First-principles data

TaURbS6 (#149)
functional: r2SCAN+rVV10
mean atomic volume: 29.4 Å³/atom

MnRb2Br2Cl2 (#139), m/n superlattice, m = 1, n = 1
functional: GGA-PBEsol
remark: not the ground state
mean atomic volume: 30.1 Å³/atom

ScGe2TaO6 (#38)
functional: MS1
mean atomic volume: 13.7 Å³/atom

AlIn2As3 (#156)
functional: GGA-PBEsol
mean atomic volume: 26.3 Å³/atom